Computed values

Crystal; Space group; System; Functional; Result
intermetallic BaCa2Mg2Ga2; R-3m; -; r²SCAN; "mean Bader charge (Ba) 1.19 e; mean Bader charge (Ca) 1.24 e; mean Bader charge (Mg) 1.07 e; mean Bader charge (Ga) -2.91 e"
scheelite-type yttrium orthovanadate; -; -; r²SCAN; elastic constant (C16) 26.8 GPa
Zr8C5N3; R-3m; -; r²SCAN; "colour CIELAB (L*) 57; colour CIELAB (a*) 0.00; colour CIELAB (b*) -13; colour CIELAB (C*) 13"
WS2 on HfS2; -; -; r2SCAN+rVV10; "binding energy 15.8 meV/Å²; spacing 3.38 Å; interface dipole -0.0279 eV"
barium cobalt oxide (Ba2CoO4); Pnma; -; r2SCAN+U; "electron mass (along a) 5.8 m_e; electron mass (along b) 42 m_e"
intermetallic ScRu4ZnGa2; P4/mmm; -; r²SCAN; "mean field temperature 270 K; Curie Weiss temperature 270 K; magnon bandwidth 499 meV"
intermetallic BaMg2Au2; I4/mmm; lithium substitutional on gold, 1 in every 10 substituted; HSE06; substitution energy 1.4 eV
intermetallic VMoCrMn; F-43m; -; r²SCAN; states at the Fermi level 0.64 per eV per atom